Computed values

We ran DFT (r2SCAN) on the (210) surface of YThSi2 (P21/m) (remark: on (210), next to Si, Th and Y) and found that its dissociation barrier of adsorbed N2 (r2SCAN) is 0.49 eV.

We ran DFT (r2SCAN) on a (111) slab of La2AgSi3 (Fmmm) (remark: on (111), next to La and Si) and found that its dissociation barrier of adsorbed N2 (r2SCAN) is 0.64 eV.